Computed values

Crystal; Symmetry; Theory; Unit cell volume [Å³]; Number of atoms in the cell
W2MoSi6; C222; r²SCAN; 239.9; 18